Calculated properties

r2SCAN+rVV10 with HSE06 band edges run on orthorhombic diantimony triselenide, Ge substituting for Sb, 4c site (0.36, 0.25, 0.96) finished: zero-phonon line for electron capture in charge state 0 = 1.12 eV, relaxation energy for electron capture in charge state 0 = 0.38 eV, avg. phonon energy (e⁻ capture at q = 0) = 16 meV, lower bound on the Huang–Rhys factor S for electron capture in charge state 0 = 24.1, classical barrier for electron capture by multiphonon emission at a center of charge 0 = 0.35 eV, PL peak position for radiative electron capture by the 0 charge state = 0.74 eV
r2SCAN with HSE06 band edges run on ScAlTeO6 (space group P-31c), F on O's site (remark: further charges may be stable) finished: free-to-bound emission linewidth at 300 K (hole capture in charge state -1) = 0.73 eV
PBEsol run on BeMg3TeS3 (space group R3m) finished: frequency of the lowest Γ-point optical mode (negative values denote imaginary frequencies) = 87.55 cm^-1, average ε∞ = 5.013, static refractive index n(0) averaged over directions = 2.239
PBEsol run on AuCoO2(10-10) slab (space group R-3m), slab thickness = 8.3 Å finished: maximum atom-resolved spin moment = 1.870 μ_B